Q: What does r2SCAN+rVV10 give for Tb6FeBi2 (space group P-62m)?
A: The shear modulus of elasticity is 31.0 GPa, the Young modulus is 79.3 GPa, the Poisson coefficient is 0.28, the density is 9.45 g/cm³, the K is 59.2 GPa and the universal anisotropic index is 0.54.

Task: estimate the r2SCAN result for GaAlTe2 (space group P-6m2).
Answer: electronic dielectric constant 7.79

Q: What does r2SCAN give for Nd2NCl3 (space group Pbcn)?
A: The effective mass of electrons along the crystallographic c axis is 0.77 m0, the me*[100] is 0.91 m0 and the electron effective mass along b is 1.5 m0.

Q: What does r2SCAN give for In2Ga3P3S3 (space group Pmm2)?
A: The K is 50.8 GPa.

Task: estimate the r2SCAN result for TiNb2Mo (space group Immm).
Answer: net magnetization 0.00 μB/atom

Q: What does r2SCAN give for Ca2ZnBiN (space group P4/mmm)?
A: The bulk modulus K is 66 GPa.

Q: What does r2SCAN+SOC give for holes in the valence band of Sc2SiS (space group R-3m) (remark: The undoped crystal's own electrons and holes change the coefficient by 10 μV/K or more up to 10²¹ per cm³ at 300 K, up to 10²¹ at 600 K and up to 10²¹ at 900 K, and the second set's often at heavier doping and lower temperature too. Those values, of which some even have their sign reversed, hang on the overlap, and on giving electrons and holes the same relaxation time. r2SCAN can close a real gap. HSE06 gives these bands no gap)?
A: The 300 K Seebeck coefficient when doped to 1e+18 carriers per cubic centimeter is -5 uV/K, the 300 K Seebeck coefficient when doped to 1e+19 carriers per cubic centimeter is -5 uV/K, the 300 K Seebeck coefficient when doped to 1e+20 carriers per cubic centimeter is -5 uV/K and the 300 K Seebeck coefficient when doped to 1e+21 carriers per cubic centimeter is -4 uV/K.

Task: estimate the r2SCAN+rVV10 result for SbAs (space group Pnma).
Answer: shear modulus of elasticity 19 GPa and Young modulus 47 GPa

Q: What does HSE06+SOC give for the Ga0.125Al0.875As/Sn0.125Ge0.875 heterojunction, (110) orientation, at the in-plane lattice constant of Ge?
A: The valence band offset (first layer relative to the second layer) is -1.434 eV, the calculated band gap Eg of the first layer is 1.959 eV and the calculated band gap Eg of the second layer is 0.266 eV.

Q: What does r2SCAN give for NiAs-type CrSb (space group P63/mmc)?
A: The Cr 3d PDOS per atom integrated over occupied states is 5.0, the EF-referenced center of mass of the occupied Cr 3d partial DOS is -2.68 eV, the Sb 5s PDOS per atom integrated over occupied states is 1.6, the EF-referenced center of mass of the occupied Sb 5s partial DOS is -10.09 eV, the Sb 5p PDOS per atom integrated over occupied states is 3.7 and the EF-referenced center of mass of the occupied Sb 5p partial DOS is -3.46 eV.

Q: What does HSE06 give for Cl on O's site in CaO2 (space group C2/c)?
A: The transition level ε(+/0) measured from the VBM is 1.40 eV, the donor ionization energy (+/0) is 3.77 eV, the acceptor ionization energy (0/-) is 1.89 eV and the transition level ε(0/-) measured down from the CBM is 3.28 eV.

Task: estimate the r2SCAN+D3(BJ) result for AgGaCl4 (space group P-1).
Answer: calculated minimum direct band gap 3.543 eV

Task: estimate the r2SCAN result for V2Ni8As (space group C2/m).
Answer: worst-axis resistivity scaling figure of merit ρ0 × λ 24.3 ×10⁻¹⁶ Ω m²

Task: estimate the r2SCAN+rVV10 result for Bi2CdF12 (space group P-1).
Answer: shortest Bi–F distance 1.96 angstrom and shortest Cd–F distance 2.21 angstrom

Q: What does r2SCAN+U give for TmCrTeO6 (space group P-31c)?
A: The rms vibrational amplitude of thulium along a single axis at T = 298 K is 0.064 angstrom, the rms vibrational amplitude of chromium along a single axis at T = 298 K is 0.057 angstrom, the rms vibrational amplitude of tellurium along a single axis at T = 298 K is 0.052 angstrom and the rms vibrational amplitude of oxygen along a single axis at T = 298 K is 0.073 angstrom.

Task: estimate the r2SCAN+rVV10 result for AuInSnSe3 (space group Cmcm).
Answer: bulk modulus K 47 GPa

Task: estimate the r2SCAN result for the 119Sn Mössbauer spectrum of BaNi2Sn2 (space group C2/m).
Answer: Sn Mössbauer isomer shift with respect to CaSnO3 or SnO2 1.93 mm/s, quadrupolar splitting for Sn -1.44 mm/s, principal EFG component Vzz at the Sn site 17.3 ×10²¹ V/m² and ηQ(Sn) 0.11

Q: What does r2SCAN give for Y5Bi (space group Cmmm) (remark: metallic, and in good metals electrons carry most of the heat)?
A: The Pugh ratio (K/G) is 1.95, the speed of longitudinal sound waves is 3.59 km s⁻¹, the vt is 1.98 km s⁻¹, the mean sound velocity vm is 2.21 km s⁻¹, the θD is 209 K and the lower limit of lattice thermal conductivity is 0.43 W m⁻¹ K⁻¹.

Task: estimate the r2SCAN result for Hf2FeNiBi2 (space group I-42d).
Answer: √⟨u_c²⟩ of Bi at 298 K 0.065 angstrom and root-mean-square displacement of bismuth perpendicular to the c axis at 298 K 0.065 angstrom

Task: estimate the r2SCAN result for ordered In0.25Al0.75As (space group P-43m).
Answer: RMS displacement per Cartesian direction of Al atoms at 0 K 5.2 pm, RMS displacement per Cartesian direction of Al atoms at 300 K 9.2 pm, RMS displacement per Cartesian direction of As atoms at 0 K 4.1 pm, RMS displacement per Cartesian direction of As atoms at 300 K 8.7 pm, RMS displacement per Cartesian direction of In atoms at 0 K 4.0 pm and RMS displacement per Cartesian direction of In atoms at 300 K 9.7 pm

Task: estimate the r2SCAN+rVV10 with HSE06 band edges result for Gd2O3 (110) grown on CsN3 (112) (remark: 4f levels left out).
Answer: valence band offset (film relative to the substrate) 0.196 eV and conduction band offset (film relative to the substrate) 0.185 eV

Q: What does r2SCAN+rVV10 give for KAg2TaSe4 (space group Ama2)?
A: The occupied Se 4p band center relative to the valence band maximum is -2.58 eV.

Task: estimate the r2SCAN result for CoNi2 (space group Cmcm).
Answer: Co–Co nearest-neighbor distance 2.42 angstrom and Ni–Ni nearest-neighbor distance 2.42 angstrom

Q: What does r2SCAN+rVV10 with HSE06 band edges give for Pnma Cr3C(010) on P21/c La2Si2O7(001) (remark: this method failed a lab check: a barrier's change between two metals on one substrate)?
A: The barrier height ΦBn is 2.62 eV and the barrier height ΦBp is 4.33 eV.